Computed values

crystal; space group; theory; unit cell volume (Z = 1) [Å³]
WMo2N3; P4/mmm; r2SCAN meta-GGA; 68.70